DFT results

r²SCAN predicts that LiSrAmTeO6 (space group Pc) has a magnetic moment per atom of 0.6 μB/atom.

r²SCAN gives SrMgSb (space group I4/mmm) (P = 4 GPa) a lattice constant a of 4.489 Å, a lattice parameter c of 16.29 Å, a crystallographic density D_x of 4.728 g/cm3, an average nearest-neighbor distance ⟨d_NN⟩ of 3.108 Å, a smallest first-neighbour distance of antimony of 3.036 Å and a maximum distance from Sb to its first-shell neighbors of 3.348 Å.

r²SCAN predicts that luzonite-type In0.25Ga0.75N has a high-frequency edge of the phonon DOS of 690 cm⁻¹, a frequency of the uppermost LO branch as q → 0 of 688 cm⁻¹, an average phonon frequency ⟨ω⟩ of 395 cm⁻¹, a Debye temperature from the mean phonon frequency of 757 K, a widest gap in the phonon density of states of 193 cm⁻¹ and a zero-point vibrational energy of 73.4 meV atom⁻¹.

r²SCAN+rVV10 with HSE06 band edges gives the Te_i defect in Sc2GeTe4 (space group C2/m) (at the allowed chemical potentials that minimize its formation energy) (remark: further charges may be stable) an E_form at the VBM (q = 0) of 1.85 eV and an E_form at the VBM (q = -2) of 4.39 eV.